{"formula": "rhombohedral GaAl4P4As", "sg": "No. 160", "xc": "GGA-PBEsol", "unit cell volume (hexagonal axes) [Å³]": 625.6, "number of formula units Z": 3, "volume per atom [Å³]": 20.85}
{"formula": "monoclinic GaCr5S8", "sg": "No. 8", "xc": "r2SCAN meta-GGA", "unit cell volume (Z = 2) [Å³]": 517.7}